Computed values

crystal  space group  system  theory  remark  result
α-TeO2  P41212  interstitial Te  HSE06  From another starting structure this defect rearranged the whole cell, so a lower form exists, its energies are upper limits, and its levels may be wrong  ε(4+/2+) − E_v 1.75 eV; E_c − ε(4+/2+) 2.40 eV; ε(2+/0) − E_v 2.77 eV; E_c − ε(2+/0) 1.38 eV; ε(0/2-) − E_v 3.26 eV; E_c − ε(0/2-) 0.90 eV
NiAgPd2In2  P3m1  -  HSE06  -  lowest optical phonon frequency at Γ (imaginary shown as negative) 77.05 cm-1
Hf2ZrGa2  P4/mbm  -  r²SCAN  -  density of states at the Fermi energy 0.69 per eV per atom
AgIr4Te8  F-43m  -  r2SCAN+rVV10  -  formation energy per atom -0.2 eV per atom
RbKNa2S2  P4mm  evaluated at temperature T = 300 K  r2SCAN+rVV10  -  frequency at which the normalised accumulated lattice thermal conductivity reaches 50% 46 cm-1; frequency at which the normalised accumulated lattice thermal conductivity reaches 90% 167 cm-1
Zr3HfCN3  Amm2  keeping the Zr3NbCN3 lattice  r²SCAN  -  electronic density of states near the Fermi level (within about 0.2 eV) 0.263 states/eV per atom
Pnma BaCl2(001) on F-43m GaAs(111)A, fit 2  -  -  r2SCAN+rVV10  -  ideal work of separation 0.431 J m⁻²; closest atomic contact across the interface 2.49 Å; dipole-induced potential shift at the interface -0.715 eV
Pm-3m CuAu3(100) on Im-3m Cr(100)  -  -  r2SCAN+rVV10  -  ideal work of separation 3.88 J m⁻²; closest atomic contact across the interface 2.68 Å; CPD 1.12 eV